Computed values

Calculations on Cr9W4 (R-3m) with DFT-r2SCAN yield a magnetic moment of 0.00 μB/atom. Calculations on C5Hf6 (C2/m) with DFT-r2SCAN yield a magnetic moment of 0.00 μB/atom. With DFT-r2SCAN, we obtain for A15 IrTi3 (remark: the magnetic order is undecided) a magnetic moment of 0.09 μB/atom. With OFR2, we obtain for A15 Mo3Os (Pm-3n) a magnetic moment of 0.00 μB/atom. Calculations on InO6Pd3 (Cmmm) with DFT-r2SCAN yield a magnetic moment of 0.00 μB/atom. With DFT-r2SCAN, we obtain for Al3CuMn2 (P4/mmm) a magnetic moment of 0.00 μB/atom. With DFT-r2SCAN, we obtain for Co17Sc2 (R-3m) a magnetic moment of 1.50 μB/atom. With DFT-r2SCAN, we obtain for Th4C5 (I-42d) a magnetic moment of 0.00 μB/atom. Calculations on Cd5PRu6 (Immm) with AM05 yield a magnetic moment of 0.13 μB/atom. Calculations on MoNaO3 (Cmcm) with SCAN yield a magnetic moment of 0.00 μB/atom. Calculations on tetragonal rutile vanadium dioxide (+0.75% uniaxial deformation along [110]) with DFT (LDA) yield a magnetic moment of 0.32 μB/atom. With r²SCAN+U, we obtain for Na4Ni5O10 (P-1) (remark: the magnetic order is undecided) a magnetic moment of 0.00 μB/atom. Calculations on HfMo5Ta6 (P4/mmm) with DFT-PBEsol yield a magnetic moment of 0.00 μB/atom. With DFT-r2SCAN, we obtain for Bi4Pd15Zn (P4/mmm) a magnetic moment of 0.00 μB/atom. With DFT-HSE06, we obtain for L12 Pd3V a magnetic moment of 0.54 μB/atom. Calculations on ordered YMg0.5Zn1.5 (P-3m1) with DFT-r2SCAN yield a magnetic moment of 0.00 μB/atom.